Computed values

Ir₃LuTe₂ (P3̄m1, no. 164) by r²SCAN, intrinsic part, bands filled at 300 K -> spin Hall conductivity in r2SCAN 800 ħ/e S/cm, spin Hall conductivity in r2SCAN with the spin along its own flow 321 ħ/e S/cm